Computed values

According to r2SCAN, with polar phonons by Feynman's polaron, Na₂BiSbO₆ (R3) has a mass of the electrons' large polaron of 0.639 mₑ.

At the r2SCAN+rVV10 level, Mg₂Zn₂TeSe₃ (Amm2) shows a mass of the electrons' large polaron of 0.193 mₑ, a Fröhlich coupling α of the electrons of 0.52, a binding of the electrons' large polaron of 17.4 meV, a Fröhlich coupling α of the holes of 1.01, a binding of the holes' large polaron of 33.8 meV and a mean energy of the longitudinal polar phonons of 33 meV.

At the r2SCAN, with polar phonons by Feynman's polaron level, octalithium plumbate (R3̄) shows a mass of the electrons' large polaron of 1.245 mₑ.

At the r2SCAN+rVV10, with polar phonons by Feynman's polaron level, Li₂PbSe₂ (P3̄m1) shows a mass of the electrons' large polaron of 0.339 mₑ and a mass of the holes' large polaron of 0.710 mₑ.

According to r2SCAN+rVV10, Be2AlAsSe2 (Imm2) has a mass of the electrons' large polaron of 0.373 mₑ, a Fröhlich coupling α of the electrons of 0.37 and a binding of the electrons' large polaron of 21.5 meV.

At the r2SCAN level, NaHg₂ScO₄ (C2/m) shows a mass of the electrons' large polaron of 0.638 mₑ, a Fröhlich coupling α of the electrons of 1.43, a binding of the electrons' large polaron of 85.7 meV, a Fröhlich coupling α of the holes of 2.47 and a binding of the holes' large polaron of 151.9 meV.

According to r2SCAN, with polar phonons by Feynman's polaron, BeGa2O4 (Fd-3m) has a mass of the electrons' large polaron of 0.451 mₑ.

At the r2SCAN, with polar phonons by Feynman's polaron level, ZnPtF₆ (R3̄) shows a mass of the electrons' large polaron of 7.778 mₑ.